First-principles data

When ZnPo in P63mc is calculated with r2SCAN+rVV10, the mean electron effective mass is 0.02 m_e.